Computed values

| Formula | Space group | System | Theory | Remark | Result |
|---|---|---|---|---|---|
| YSbS3 | P21/m | holes | HSE06 with spin–orbit coupling | - | (S²σ/τ)_max at T = 300 K subject to abs(S) ≥ 100 μV/K 4.5 ×10¹⁰ W/(m K² s) |
| BiZnBa2Sb | #36 | electrons in the conduction band | HSE06 with spin–orbit coupling | - | highest power factor normalised by the relaxation time at 300 K 3.0 ×10¹⁰ W/(m K² s); highest power factor normalised by the relaxation time at 600 K 9.5 ×10¹⁰ W/(m K² s); highest power factor normalised by the relaxation time at 900 K 17 ×10¹⁰ W/(m K² s) |
| lithium bitartrate (C4H5LiO6) | #4 | electrons in the conduction band | HSE06 with spin–orbit coupling | - | highest power factor normalised by the relaxation time at 300 K 19 ×10¹⁰ W/(m K² s); highest power factor normalised by the relaxation time at 600 K 20 ×10¹⁰ W/(m K² s); highest power factor normalised by the relaxation time at 900 K 17 ×10¹⁰ W/(m K² s) |
| Ag2BaSiSe2S2 | #5 | electrons in the conduction band | HSE06 with spin–orbit coupling | - | (S²σ/τ)_max at T = 300 K subject to abs(S) ≥ 100 μV/K 2.2 ×10¹⁰ W/(m K² s); (S²σ/τ)_max at T = 600 K subject to abs(S) ≥ 100 μV/K 8.4 ×10¹⁰ W/(m K² s) |
| MoSBr | #216 | electrons in the conduction band | r²SCAN with spin–orbit coupling | The undoped crystal's own electrons and holes change the coefficient by 10 μV/K or more up to 10¹⁸ per cm³ at 900 K, and the second set's often at heavier doping and lower temperature too. Those values hang on the gap, and on giving electrons and holes the same relaxation time. r2SCAN usually makes a gap too narrow. HSE06 gives these bands a gap of 1.72 eV | highest power factor normalised by the relaxation time at 300 K 10 ×10¹⁰ W/(m K² s); highest power factor normalised by the relaxation time at 600 K 25 ×10¹⁰ W/(m K² s); highest power factor normalised by the relaxation time at 900 K 35 ×10¹⁰ W/(m K² s) |
| B2 IrSc | - | electrons in the conduction band | r²SCAN with spin–orbit coupling | The undoped crystal's own electrons and holes change the coefficient by 10 μV/K or more up to 10²¹ per cm³ at 300 K, up to 10²¹ at 600 K and up to 10²¹ at 900 K, and the second set's often at heavier doping and lower temperature too. Those values, of which some even have their sign reversed, hang on the overlap, and on giving electrons and holes the same relaxation time. HSE06 gives these bands no gap | highest power factor normalised by the relaxation time at 300 K 2.1 ×10¹⁰ W/(m K² s); highest power factor normalised by the relaxation time at 600 K 36 ×10¹⁰ W/(m K² s); highest power factor normalised by the relaxation time at 900 K 65 ×10¹⁰ W/(m K² s) |
| half-Heusler BiRhHf | - | electrons in the conduction band | r²SCAN with spin–orbit coupling | The undoped crystal's own electrons and holes change the coefficient by 10 μV/K or more up to 10¹⁸ per cm³ at 600 K and up to 10¹⁹ at 900 K, and the second set's often at heavier doping and lower temperature too. Those values hang on the gap, and on giving electrons and holes the same relaxation time. HSE06 gives these bands a gap of 0.76 eV | highest power factor normalised by the relaxation time at 300 K 14 ×10¹⁰ W/(m K² s); highest power factor normalised by the relaxation time at 600 K 47 ×10¹⁰ W/(m K² s); highest power factor normalised by the relaxation time at 900 K 75 ×10¹⁰ W/(m K² s) |
| BiAgBaTe3 | #11 | electrons in the conduction band | r²SCAN with spin–orbit coupling | The undoped crystal's own electrons and holes change the coefficient by 10 μV/K or more up to 10¹⁹ per cm³ at 600 K and up to 10²⁰ at 900 K, and the second set's often at heavier doping and lower temperature too. Those values hang on the gap, and on giving electrons and holes the same relaxation time. r2SCAN usually makes a gap too narrow. HSE06 gives these bands a gap of 0.54 eV | highest power factor normalised by the relaxation time at 300 K 6.2 ×10¹⁰ W/(m K² s); highest power factor normalised by the relaxation time at 600 K 11 ×10¹⁰ W/(m K² s); highest power factor normalised by the relaxation time at 900 K 13 ×10¹⁰ W/(m K² s) |
| Tl2SiSe3 | #2 | holes | r²SCAN with spin–orbit coupling | - | (S²σ/τ)_max at T = 300 K subject to abs(S) ≥ 100 μV/K 11 ×10¹⁰ W/(m K² s) |
| ScBiAg2Se4 | #10 | electrons in the conduction band | r²SCAN with spin–orbit coupling | The undoped crystal's own electrons and holes change the coefficient by 10 μV/K or more up to 10¹⁸ per cm³ at 600 K and up to 10¹⁹ at 900 K, and the second set's often at heavier doping and lower temperature too. Those values hang on the gap, and on giving electrons and holes the same relaxation time. r2SCAN usually makes a gap too narrow. HSE06 gives these bands a gap of 0.70 eV | (S²σ/τ)_max at T = 300 K subject to abs(S) ≥ 100 μV/K 21 ×10¹⁰ W/(m K² s) |
| bismuth copper oxysulfide (BiCuOS) | #129 | holes | r²SCAN with spin–orbit coupling | The undoped crystal's own electrons and holes change the coefficient by 10 μV/K or more up to 10¹⁹ per cm³ at 600 K and up to 10²⁰ at 900 K, and the second set's often at heavier doping and lower temperature too. Those values, of which some even have their sign reversed, hang on the gap, and on giving electrons and holes the same relaxation time. r2SCAN usually makes a gap too narrow. HSE06 gives these bands a gap of 0.97 eV | highest power factor normalised by the relaxation time at 300 K 25 ×10¹⁰ W/(m K² s); highest power factor normalised by the relaxation time at 600 K 44 ×10¹⁰ W/(m K² s); highest power factor normalised by the relaxation time at 900 K 57 ×10¹⁰ W/(m K² s) |
| Ba2C4O4N4 | #2 | electrons in the conduction band | HSE06 with spin–orbit coupling | - | highest power factor normalised by the relaxation time at 300 K 8.9 ×10¹⁰ W/(m K² s); highest power factor normalised by the relaxation time at 600 K 15 ×10¹⁰ W/(m K² s); highest power factor normalised by the relaxation time at 900 K 16 ×10¹⁰ W/(m K² s) |